formula; space group; theory; result
RbNdO2; R-3m, #166; r2SCAN; static dielectric constant ε0 17
La(SeO4)Cl; C2/m, #12; r²SCAN shifted to the HSE06 gap; "direct optical absorption onset E_onset at 1 μm⁻¹ 5.40 eV; calculated energy difference ΔE (absorption onset minus band gap) 0.45 eV; direct optical absorption onset E_onset at 10 μm⁻¹ 6.00 eV; absorption coefficient at 589 nm from direct transitions 0.00 per μm; photovoltaic efficiency limit of a 0.5 μm film from direct optical transitions 0.0 %"
AgCuAl2S4; I-42m, #121; r2SCAN; "11 component of the elastic stiffness tensor in Voigt notation 106 GPa; 12 component of the elastic stiffness tensor in Voigt notation 73.6 GPa; 13 component of the elastic stiffness tensor in Voigt notation 66.9 GPa; 33 component of the elastic stiffness tensor in Voigt notation 102 GPa; 44 component of the elastic stiffness tensor in Voigt notation 34.7 GPa; 66 component of the elastic stiffness tensor in Voigt notation 44.9 GPa"
warwickite MgGaO(BO3); -; r2SCAN; ωLO,max 1499 cm-1